1. Pd1 Rh4 Ru1 [P4/mmm]: DFT-r2SCAN saturation magnetization 0.11 T, spin polarization P at the Fermi energy 0.0 %
2. Ir1 O7 P2 [P-1]: DFT-r2SCAN antiferromagnetic-to-paramagnetic transition temperature 16 K, magnetic ordering temperature in the mean-field approximation 29 K, Weiss temperature θ<sub>W</sub> 1.6 K, magnon band width 21 meV, maximum magnon propagation speed 4.1 km/s, velocity of the slowest spin waves 2.0 km/s
3. Ba5 La1 Si6 [Pnma]: DFT-r2SCAN (remark: metallic, and in good metals electrons carry most of the heat) bulk modulus divided by modulus of rigidity 1.55, speed of sound (longitudinal) 3.90 km/s, transverse elastic wave velocity v<sub>t</sub> 2.30 km/s, average acoustic velocity 2.55 km/s, T<sub>D</sub> 239 K, κ<sub>min</sub> 0.47 W m⁻¹ K⁻¹
4. orthorhombic SrSn (001)/cubic Na<sub>2</sub>Se (110) interface: r2SCAN+rVV10 (remark: this method failed a lab check: work of separation) interfacial work of separation 0.64 J m⁻²